Ca2LaN2 (R-3m)
functional: DFT-r2SCAN
magnetic moment: 0.00 μB per formula unit

AuO3Ta (R3c)
functional: r²SCAN+rVV10
magnetic moment: 0.00 μB per formula unit

As2BaGa2O7 (R32)
functional: DFT-r2SCAN
magnetic moment: 0.00 μB per formula unit

KInBr4 (Pnna)
functional: r²SCAN+rVV10
magnetic moment: 0.00 μB per formula unit